* tantalum arsenide (space group I4₁md): LDA unit cell volume (8 atoms) 134.1 Å³
* Pd₂NiIn (space group P4/mmm): HSE06 unit cell volume 61.31 Å³, number of atoms in the cell 4
* HfZrCS (space group P3̄m1): r2SCAN unit cell volume 121.4 Å³, number of atoms in the cell 8, volume per atom 15.18 Å³
* Cu₄LaSb₃O₄S₂Se₂ (space group I4mm): r2SCAN unit cell volume (Z = 2) 518.9 Å³